First-principles data

Compound & Space group & Functional & Result \\
\hline
Ni2 Rh3 Y1 & P6/mmm & r2SCAN & nearest neighbours (Ni–Rh) 2.49 Å; nearest neighbours (Y–Ni) 2.98 Å \\
Cu1 Ni1 O8 S2 & P2$_{1}$/c & r²SCAN+U & nearest neighbours (S–O) 1.46 Å; nearest neighbours (Cu–O) 1.91 Å; nearest neighbours (Ni–O) 2.01 Å \\
Nb2W3 & I4/mmm & r2SCAN & nearest neighbours (W–W) 2.73 Å; nearest neighbours (Nb–W) 2.78 Å \\
Y3Cu6Sn5 & Immm & r2SCAN & nearest neighbours (Cu–Sn) 2.59 Å; nearest neighbours (Y–Cu) 3.07 Å \\
In1 Nb3 S6 & P6$_{3}$/mcm & r2SCAN & nearest neighbours (Nb–S) 2.49 Å; nearest neighbours (In–S) 2.68 Å \\
Al1 B2 Mg2 Ni5 & P4/mbm & r2SCAN & nearest neighbours (Ni–B) 2.03 Å; nearest neighbours (Mg–B) 2.48 Å; nearest neighbours (Ni–Al) 2.49 Å \\
Hf2 Rh3 Zr1 & P-3m1 & r2SCAN & nearest neighbours (Hf–Rh) 2.71 Å; nearest neighbours (Zr–Rh) 2.90 Å \\
Br10 Ir1 Nd6 & P-1 & r²SCAN+rVV10 & nearest neighbours (Nd–Ir) 2.73 Å; nearest neighbours (Nd–Br) 2.88 Å \\
Ag8 Mg1 Sn2 & C2/m & r2SCAN & nearest neighbours (Ag–Ag) 2.86 Å; nearest neighbours (Ag–Sn) 2.87 Å; nearest neighbours (Mg–Ag) 2.92 Å \\
SnTe3O8 & Ia-3 & r2SCAN & nearest neighbours (Te–O) 1.88 Å; nearest neighbours (Sn–O) 2.05 Å \\
Ba1 Ca2 Cu3 O9 Sr1 Tl1 & Pm & r2SCAN & nearest neighbours (Cu–O) 1.89 Å; nearest neighbours (Tl–O) 2.10 Å; nearest neighbours (Ca–O) 2.39 Å; nearest neighbours (Sr–O) 2.50 Å; nearest neighbours (Ba–O) 2.72 Å \\
Cu5 La5 O13 & P4/m & r2SCAN & nearest neighbours (Cu–O) 1.89 Å; nearest neighbours (La–O) 2.51 Å \\
Ge7 Ni2 Y3 & Cmmm & r2SCAN & nearest neighbours (Ni–Ge) 2.30 Å; nearest neighbours (Y–Ge) 2.96 Å \\
AlSnP14 & Pnma & r2SCAN & nearest neighbours (P–P) 2.20 Å; nearest neighbours (Al–P) 2.41 Å; nearest neighbours (Sn–P) 2.67 Å \\
Cs3 Se6 Th2 Y1 & C2/m & r²SCAN+rVV10 & nearest neighbours (Y–Se) 2.91 Å; nearest neighbours (Th–Se) 2.96 Å; nearest neighbours (Cs–Se) 3.54 Å \\
Bi2 C1 La2 Y2 & I4/mmm & r²SCAN+rVV10 & nearest neighbours (Y–C) 2.43 Å; nearest neighbours (La–C) 2.70 Å; nearest neighbours (Y–Bi) 3.33 Å \\
Cu1 S4 Tl2 V1 & Fddd & r²SCAN+rVV10 & nearest neighbours (V–S) 2.16 Å; nearest neighbours (Cu–S) 2.29 Å; nearest neighbours (Tl–S) 3.19 Å \\
Mn1 Nb1 Ni2 & P4/mmm & r2SCAN & nearest neighbours (Nb–Mn) 2.59 Å; nearest neighbours (Ni–Ni) 2.59 Å \\
Cu2 Nb1 O24 P6 V3 & P1 & r²SCAN+U & nearest neighbours (P–O) 1.49 Å; nearest neighbours (V–O) 1.87 Å; nearest neighbours (Cu–O) 1.94 Å; nearest neighbours (Nb–O) 1.94 Å \\
Ca1 In2 Y1 & P4/mmm & r2SCAN & nearest neighbours (Ca–In) 3.28 Å; nearest neighbours (Y–In) 3.28 Å \\
Pt2RhIn & I-4m2 & r2SCAN & nearest neighbours (Pt–In) 2.80 Å; nearest neighbours (Pt–Pt) 2.80 Å; nearest neighbours (Pt–Rh) 2.80 Å \\
Cl8 Cu2 Na1 Pa1 & P-1 & r²SCAN+rVV10 & nearest neighbours (Cu–Cl) 2.24 Å; nearest neighbours (Pa–Cl) 2.55 Å; nearest neighbours (Na–Cl) 2.66 Å \\
Ca2 N6 Ra3 Si2 & C2/c & r2SCAN & nearest neighbours (Si–N) 1.74 Å; nearest neighbours (Ca–N) 2.37 Å; nearest neighbours (Ra–N) 2.74 Å \\
Cu2 La3 Sn7 & Cmmm & r2SCAN & nearest neighbours (Cu–Sn) 2.53 Å; nearest neighbours (La–Sn) 3.30 Å \\